Calculated properties

We ran r²SCAN on PbHg2ZnTe4 (P3m1) and found that its CBM effective mass is 0.08 m0.
We ran r²SCAN on AlPS$_4$ (I$\bar{4}$) and found that its CBM effective mass is 0.88 m0.
We ran LDA on C$_{12}$H$_{12}$S$_4$ (P2$_1$/c) and found that its CBM effective mass is 7.47 m0.
When SrPb$_2$P$_2$ (R$\bar{3}$m) is calculated with r2SCAN+rVV10, the CBM effective mass is 0.18 m0.
When Li$_2$CuBrCl$_2$ (Cmc2$_1$) is calculated with r²SCAN, the CBM effective mass is 0.43 m0.
When Cu$_3$O$_2$(PO$_4$) (Cmc2$_1$) is calculated with r²SCAN, the CBM effective mass is 3.40 m0.
We ran r²SCAN on MgB2O4 (Cccm) and found that its CBM effective mass is 0.59 m0.
We ran r²SCAN on Hf$_2$FeNiBi$_2$ (I$\bar{4}$2d) and found that its CBM effective mass is 0.89 m0.
When Cd$_3$ZnSeTe$_3$ (R3m) is calculated with LDA, the CBM effective mass is 0.05 m0.
When In(SO$_4$)(OH) (C2/c) is calculated with r²SCAN, the CBM effective mass is 0.47 m0.
We ran r2SCAN+rVV10 on C$_7$H$_7$NO (P2$_1$/c) and found that its CBM effective mass is 3.70 m0.
We ran optB88-vdW on In6AlGaSe6S2 (P1) and found that its CBM effective mass is 0.13 m0.